Calculated properties

double perovskite Ba₂LiO₆Re by r2SCAN+rVV10 => calculated energy band gap 2.3 eV
La5Sc2Mg in I4mm by r2SCAN meta-GGA => mean Bader atomic volume of lanthanum 35.1 Å³, mean Bader atomic volume of scandium 26.4 Å³, mean Bader atomic volume of magnesium 27.0 Å³
zincblende GeSi, Ge-site Cu, optimal growth conditions for forming the defect by r2SCAN with HSE06 band edges (remark: further charges may be stable) => defect formation energy E^f for a mid-gap Fermi level 1.95 eV
CrUSe4 in P2/m by r2SCAN+rVV10 => valence band DOS mass 1.6 m_0, Nv at room temperature 5e+19 per cm³, splitting between the top valence band and the next same-spin band 0.15 eV
tetragonal intermetallic Sc₄Ru₂ZnGa in No. 123, (201)-oriented surface by r2SCAN meta-GGA => surface energy σ 1.7 J/m²
monoclinic As₃SbSe₆ in No. 11, As-site Ni, 2e site at (0.59, 0.25, 0.63), most favorable growth conditions for the defect by r2SCAN+rVV10 with HSE06 band edges => defect formation energy E^f for a mid-gap Fermi level 0.38 eV
Ga5PAsSb3 in R3m, +1.6% biaxial strain in the (10-10) plane, other dimensions held by PET-OMAD-S (machine-learned potential) => E_strained − E_unstrained 5.215 meV per atom, avg. in-plane stress (+ = tension) 1.985 GPa
orthorhombic potassium lutetium phosphide K₃LuP₂ in No. 72 by r2SCAN+rVV10 shifted to the HSE06 gap => RI (long-wavelength limit) 2.27, high-frequency relative permittivity 5.16, refractive index n (λ = 589 nm) 2.56, zero-frequency electronic birefringence Δn(0) 0.120, Δn at 589 nm 0.172, threshold energy for direct absorption of 1 per micrometer 2.64 eV
monoclinic AsLa₄SiTe₂ in No. 10 by r2SCAN+rVV10 => width of the hyperbolic frequency range 0.00 eV, average interband ε₂ between 800 and 2500 nm 3.2
Au2HgGeTe4 in I-42m by r2SCAN meta-GGA => calculated energy band gap 0.0 eV
SrBi2ZrO6 in R3 by r2SCAN shifted to the HSE06 gap => threshold energy for direct absorption of 1 per micrometer 4.29 eV, calculated optical absorption onset relative to Eg 0.07 eV, threshold energy for direct absorption of 10 per micrometer 4.33 eV, 589 nm absorption coefficient due to k-conserving transitions 0.00 per μm, theoretical maximum power conversion efficiency of a 0.5 μm thick solar cell from direct absorption 0.0 %
monoclinic ZnGeO₃ (zinc metagermanate) in No. 15, at a temperature of 600 K by r2SCAN meta-GGA => frequency at 50% cumulative lattice thermal conductivity for 100 nm grains 66 cm⁻¹, frequency at 90% cumulative lattice thermal conductivity for 100 nm grains 283 cm⁻¹
triclinic C₁₄H₈BrFe₂NO₆S₂ in No. 2 by r2SCAN+rVV10 => mean Bader atomic volume of nitrogen 10.9 Å³, mean Bader atomic volume of hydrogen 5.9 Å³, mean Bader atomic volume of iron 9.5 Å³, mean Bader atomic volume of carbon 10.0 Å³, mean Bader atomic volume of oxygen 19.7 Å³, mean Bader atomic volume of sulfur 23.5 Å³
monoclinic AgMgO₇P₂ in No. 5, at a temperature of 600 K by r2SCAN meta-GGA => intragrain lattice thermal conductivity along a for a grain size of 100 nm 1.4 W/(m·K), b-axis κph within one 100 nm crystallite 1.5 W/(m·K), lattice contribution to the thermal conductivity along c within one grain of size 100 nm 1.8 W/(m·K)
Ca3IrZn3 in C2/m by r2SCAN meta-GGA => imaginary dielectric function ε2 (interband only) at 0.5 eV 83, imaginary dielectric function ε2 (interband only) at 0.75 eV 39, imaginary dielectric function ε2 (interband only) at 1 eV 27, imaginary dielectric function ε2 (interband only) at 1.25 eV 23, imaginary dielectric function ε2 (interband only) at 1.5 eV 17, imaginary dielectric function ε2 (interband only) at 2 eV 13
tetragonal intermetallic YV₂Ir₂ in No. 139 by r2SCAN meta-GGA => real part ε1 of the complex permittivity for 633 nm light 3.5, imaginary part of the dielectric constant at a wavelength of 633 nm 22